| compound | symmetry | case | experimental value | theory | remark | computed Eg [eV] |
|---|---|---|---|---|---|---|
| KAg2ReBr8 | P-1, #2 | - | - | HSE06 hybrid DFT | - | 0.53 |
| C14H12ClN5 | P-1 | - | - | HSE06 hybrid DFT | - | 4.19 |
| beta-Na2S2 | P63/mmc, #194 | - | - | r2SCAN meta-GGA | - | 1.61 |
| rhombohedral WS2 | - | uniaxial strain ∥ [1-100]: +1.2% | unstrained WS2 (3R, R3m): optical gap 2.07 eV | GFN1-xTB (tight binding) | doubtful: it relaxed to a cell whose proportions differ from the given one's by over 8% | 1.70 |
| Bi4As2Se3 | P-3m1 | -2% uniaxial strain along [1-100] | - | HSE06+D3 | doubtful: the k-points may have missed a band edge, or a crossing of bands | 0.81 |
| Ca2Fe3Sb(PO4)6 | R3, #146 | - | - | HSE06 hybrid DFT | - | 3.93 |
| RbMgAuSe2 | P2/c, #13 | - | - | DD-RSH-CAM | - | 3.85 |
| In4Se5 | Cmcm | - | - | HSE06 hybrid DFT | - | 1.86 |